{"formula": "intermetallic PtNiCu2", "sg": "#139", "xc": "HSE06 hybrid DFT", "remark": "doubtful: it includes the strain energy of another functional's geometry", "energy relative to the P4/mmm structure [meV/atom]": 9.49}